Calculated properties

When P63/mmc Tl(10-10) on P63mc GaN(11-20) is calculated with r²SCAN+rVV10 (remark: this method failed a lab check: work of separation), the work of separation is 0.895 J/m².